DFT results

HfTiSe4 (space group P2/m) was studied in r²SCAN+SOC (remark: The undoped crystal's own electrons and holes change the coefficient by 10 μV/K or more up to 10¹⁹ per cm³ at 300 K, up to 10²⁰ at 600 K and up to 10²⁰ at 900 K, and the second set's often at heavier doping and lower temperature too. Those values hang on the overlap, and on giving electrons and holes the same relaxation time. r2SCAN can close a real gap. HSE06 gives these bands a gap of 0.27 eV), where its σ_3/τ (undoped, 300 K) equals 0.97 ×10¹⁸ per Ω m s, its σ_3/τ (undoped, 600 K) equals 3.1 ×10¹⁸ per Ω m s and its σ_3/τ (undoped, 900 K) equals 6.5 ×10¹⁸ per Ω m s. Within r²SCAN+rVV10 shifted to the HSE06 gap, monoclinic C12H19N3O3 (space group P21, #4) is found to have a 589 nm refractive index along an indicatrix axis inclined at 25° to a of 1.59, a RI at 589 nm (23° from the c axis) of 1.71 and a refractive index at 589 nm for light polarized along b of 1.72. CrNi12Si3 (space group P4/mmm) was studied in r2SCAN, where its stiffness matrix element C11 equals 324 GPa, its stiffness matrix element C12 equals 182 GPa, its stiffness matrix element C13 equals 183 GPa, its stiffness matrix element C33 equals 322 GPa, its stiffness matrix element C44 equals 147 GPa and its stiffness matrix element C66 equals 145 GPa. The (100) surface of GaAlSb2 (space group Pmn21) (17.3 Å film) was studied in HSE06, where its surface electron affinity equals 3.73 eV. Within HSE06, Cs2KMn3Cl9 (space group R3m) is found to have a size of the largest magnetic moment inside any manganese atomic sphere of 4.47 μB. OII-hafnia (ε_biax = -2.4% in the (001) plane) was studied in PBEsol, where its energy relative to the unstrained structure equals 16.83 meV per atom and its mean in-plane stress σ_∥ (positive = tensile) equals -11.93 GPa. MnPd4Au (space group C2/m) was studied in r2SCAN, where its stiffness matrix element C44 equals 46.8 GPa, its stiffness matrix element C55 equals 47.2 GPa, its stiffness matrix element C66 equals 58.9 GPa, its stiffness matrix element C15 equals 21.3 GPa, its stiffness matrix element C25 equals -25.7 GPa and its stiffness matrix element C35 equals -1.1 GPa. Within r2SCAN, monoclinic PuTaO6 (plutonium tantalum oxide) (space group C2/m, #12) is found to have an electron DOS mass m_de of 2.1 m_e, an effective DOS N_c (T = 300 K) of 7.5e+19 per cm³, a separation between the lowest conduction band and the next one of the same spin of 0.11 eV, a m_h* of 3.0 m_e, an effective hole mass for density of states calculations of 5.8 m_e and an effective density of states for holes at T = 300 K of 3.5e+20 per cm³. Within r²SCAN+U, Rb2Mn(SO4)2·6H2O (space group P21/c) is found to have a number of electrons in occupied 4p states per Rb atom of 6.0, a DOS-weighted average of E − E_VBM over occupied Rb 4p states of -9.67 eV, a number of electrons in occupied 3d states per Mn atom of 5.2, a DOS-weighted average of E − E_VBM over occupied Mn 3d states of -1.93 eV, a number of electrons in occupied 1s states per H atom of 0.4 and a DOS-weighted average of E − E_VBM over occupied H 1s states of -8.26 eV. trigonal NaSrTbCl6 (sodium strontium terbium chloride) (space group P-31c, #163) was studied in HSE06 (remark: 4f levels left out), where its calculated direct gap E_g^dir equals 6.66 eV. tetragonal Ru2Ni3Ag intermetallic (space group P4/mmm, #123) was studied in HSE12s, where its wavenumber of the lowest-lying optical phonon at the Brillouin zone centre (negative if imaginary) equals 84.18 cm^-1. BaBiAuTe3 (space group P21/m) was studied in r²SCAN+rVV10, where its stiffness matrix element C11 equals 40.4 GPa, its stiffness matrix element C12 equals 27.1 GPa, its stiffness matrix element C13 equals 25.8 GPa, its stiffness matrix element C22 equals 74.1 GPa, its stiffness matrix element C23 equals 19.8 GPa and its stiffness matrix element C33 equals 63.0 GPa. Within r2SCAN, orthorhombic YScPt2 intermetallic (space group Amm2, #38) is found to have an interband ε_2 at 3 eV of 13 and an interband ε_2 at 5 eV of 8.3. Within r²SCAN+U, orthorhombic Rb2CrCl5·H2O (space group Pnma, #62) is found to have a critical temperature for antiferromagnetic order of 1.8 K, a magnetic transition temperature from mean-field theory (MFT) of 2.4 K, a Weiss temperature θ_W of -3.0 K, a spin-wave bandwidth of 0.46 meV, a maximum magnon velocity of 0.34 km/s and a minimum magnon velocity v_min of 0.18 km/s. Within r²SCAN with HSE06 band edges, the H interstitial in triclinic GaAl3O6 (gallium aluminum oxide) (space group P-1, #2) (optimal growth conditions for forming the defect) is found to have a formation energy at the VBM for charge state +1 of -1.85 eV and a formation energy at the VBM for charge state -1 of 6.72 eV. O vacancy in Lu(SeO3)F (space group P21/m) (site 2e at 0.08 0.25 0.47) was studied in r²SCAN with HSE06 band edges (remark: further charges may be stable), where its (2+/+) charge transition level above the VBM equals 1.27 eV, its (2+/+) charge transition level below the CBM equals 4.14 eV, its (+/0) charge transition level above the VBM equals 2.08 eV and its (+/0) charge transition level below the CBM equals 3.33 eV.